First-principles data

Formula & Symmetry & Functional & Result \\
\hline
Hf4NbMoSe6Te6 & No. 1 & r2SCAN+rVV10 & unit cell volume (Z = 1) 487.1 Å³; volume per atom 27.06 Å³ \\
In3Ga4Sb6As & No. 8 & PBEsol & unit cell volume 842.2 Å³; number of atoms in the cell 28; volume per atom 30.08 Å³ \\
rock-salt yttrium monoarsenide & - & r²SCAN & unit cell volume 197.6 Å³; number of atoms in the cell 8 \\
Fe2Ga3Al5 & No. 5 & r²SCAN & unit cell volume 646.4 Å³; number of formula units Z 4; volume per atom 16.16 Å³ \\
Li2ZnGeO4 & Pc & HSE06 & conventional cell volume 173.9 Å³; number of formula units Z 2; volume per atom 10.87 Å³ \\
Ba2MnTiSe6 & No. 164 & r2SCAN+rVV10 & volume of the unit cell (10 atoms) 254.1 Å³; volume per atom 25.41 Å³ \\
OH2Br2 & P21 & optB86b-vdW & volume of the conventional unit cell (10 atoms) 188.2 Å³; volume per atom 18.82 Å³ \\
IrSb & No. 186 & r²SCAN & unit-cell volume (4 atoms) 99.31 Å³; volume per atom 24.83 Å³ \\
B2NAs & P-4m2 & r²SCAN & volume of the unit cell 38.28 Å³; number of atoms in the cell 4 \\
lithium molybdenum selenide (LiMo3Se3) & No. 74 & r2SCAN+rVV10 & cell volume (Z = 4) 571.5 Å³ \\
ZnCdSn2O6 & No. 146 & PBEsol & cell volume V (hexagonal axes, 30 atoms) 356.5 Å³ \\
zirconium (Zr) & No. 225 & r²SCAN & volume of the unit cell (4 atoms) 93.32 Å³ \\